Computed values

| Crystal | Symmetry | Case | Method | Result |
|---|---|---|---|---|
| Ba3SrGe2 | Ibam | - | HSE06 | computed VBM–CBM gap 0.26 eV |
| TiNb15 | Pm-3m | +1.6% biaxial strain in the (110) plane | MS1 | N(E) within ~0.4 eV of E_F 1.419 states/eV per atom |